| Compound | Space group | Case | Method | Remark | Result |
|---|---|---|---|---|---|
| MoSi2-type AlAu₂ | - | - | hybrid DFT (HSE06) | - | lowest Γ-point phonon frequency excluding acoustic modes (imaginary reported as negative) 87.05 1/cm |
| Br₆GeRbSb | P312, No. 149 | -1% uniaxial strain parallel to [0001] | DFT (PBEsol) | - | lowest Γ-point phonon frequency excluding acoustic modes (imaginary reported as negative) 12.71 1/cm; direction-averaged optical dielectric constant 4.100; orientationally averaged refractive index in the long-wavelength limit 2.025 |
| B₂HfIr₂ | I4/mmm, No. 139 | - | DFT (r2SCAN) | - | lowest Γ-point phonon frequency excluding acoustic modes (imaginary reported as negative) 104.4 1/cm |
| Al₆RhSr | P4/mmm, No. 123 | - | PET-MAD-S 1.6 (machine-learned potential) | - | lowest Γ-point phonon frequency excluding acoustic modes (imaginary reported as negative) 108.5 1/cm |
| LaRhZnGe2 | I-4m2 | - | DFT (PBEsol) | - | lowest Γ-point phonon frequency excluding acoustic modes (imaginary reported as negative) 58.90 1/cm; phonon-limited basal-plane resistivity at 300 K 63.09 μΩ cm; ρ_ph(300 K) along c 42.28 μΩ cm; λ_e-ph 0.584; average distance an electron travels between collisions at 300 K 3.711 nm |
| CoO₆PbRu | P312, No. 149 | - | DFT (PBEsol) | - | lowest Γ-point phonon frequency excluding acoustic modes (imaginary reported as negative) 69.74 1/cm |
| O₉SnSr₃Ti₂ | P3̄m1, No. 164 | - | rigid-ion Morse (force field) | - | lowest Γ-point phonon frequency excluding acoustic modes (imaginary reported as negative) 115.9 1/cm |
| GeLa₂MgO₆ | R3̄, No. 148 | pressure: 10 GPa | DFT (PBEsol) | - | lowest Γ-point phonon frequency excluding acoustic modes (imaginary reported as negative) 31.71 1/cm |
| Ag₅Sn | R32, No. 155 | +3.6% biaxial strain parallel to (101̄0), zero out-of-plane strain | PET-OMAD-S (machine-learned potential) | - | lowest Γ-point phonon frequency excluding acoustic modes (imaginary reported as negative) 61.46 1/cm |
| NbS₆V₂ | R3̄, No. 148 | - | r2SCAN+rVV10 | doubtful | lowest Γ-point phonon frequency excluding acoustic modes (imaginary reported as negative) -248.0 1/cm |
| CuAu-ordered copper indium disulfide | P4̄m2, No. 115 | under biaxial strain of +2% in the (100) plane | MACE-MPA-0 (machine-learned potential) | - | lowest Γ-point phonon frequency excluding acoustic modes (imaginary reported as negative) 66.29 1/cm |
| InBY4Sb6 | Cm | - | DFT (r2SCAN) | - | lowest Γ-point phonon frequency excluding acoustic modes (imaginary reported as negative) -112.7 1/cm |
| NTi₃ | Cmmm, No. 65 | - | hybrid DFT (HSE06) | - | lowest Γ-point phonon frequency excluding acoustic modes (imaginary reported as negative) 163.8 1/cm |
| C4H4GaI3N2 | P-1 | - | PET-MAD-S 1.6+D3(BJ) (machine-learned potential) | - | lowest Γ-point phonon frequency excluding acoustic modes (imaginary reported as negative) 11.54 1/cm |
| La5LuIn2N2 | I4/mmm | - | hybrid DFT (HSE06) | - | lowest Γ-point phonon frequency excluding acoustic modes (imaginary reported as negative) 37.19 1/cm |
| Br₆Cu₂Sn | R3̄, No. 148 | - | DFT-LDA | - | lowest Γ-point phonon frequency excluding acoustic modes (imaginary reported as negative) 32.33 1/cm |
| LaMn2SbAs | Cmcm | - | DFT (PBEsol) | - | lowest Γ-point phonon frequency excluding acoustic modes (imaginary reported as negative) 78.61 1/cm |
| AgCu₂Mg | I4/mmm, No. 139 | - | MACE-MPA-0 (machine-learned potential) | - | lowest Γ-point phonon frequency excluding acoustic modes (imaginary reported as negative) 116.2 1/cm |
| Ag₂CuW | Pmmm, No. 47 | - | hybrid DFT (HSE06) | - | lowest Γ-point phonon frequency excluding acoustic modes (imaginary reported as negative) 55.60 1/cm |
| GeO₄Ti | I4̄m2, No. 119 | -3.6% biaxial strain parallel to (110), zero out-of-plane strain | rigid-ion Morse (force field) | - | lowest Γ-point phonon frequency excluding acoustic modes (imaginary reported as negative) 257.4 1/cm |
| KAgC2 | P4/mmm | -0.75% biaxial strain in the (110) plane | HISS | - | lowest Γ-point phonon frequency excluding acoustic modes (imaginary reported as negative) 69.22 1/cm |
| Cr₇Mo | I4/mmm, No. 139 | under biaxial strain of +2% in the (001) plane | DFT (r2SCAN) | - | lowest Γ-point phonon frequency excluding acoustic modes (imaginary reported as negative) 162.4 1/cm |
| AlAsBi₃Ga₃ | Pmm2, No. 25 | - | DFT (r2SCAN) | metallic, and in good metals electrons carry most of the heat; the lattice part leaves out scattering by electrons, so may be too high | lowest Γ-point phonon frequency excluding acoustic modes (imaginary reported as negative) 36.32 1/cm; orientation-averaged phonon thermal conductivity at 300 K 11.58 W/(m·K); mean phonon thermal conductivity κ_ph at 300 K, excluding phonon-isotope scattering 11.63 W/(m·K) |
| NbO₆SnTa | Cm, No. 8 | under biaxial strain of -0.5% in the (001) plane | DFT (r2SCAN) | - | lowest Γ-point phonon frequency excluding acoustic modes (imaginary reported as negative) -59.61 1/cm |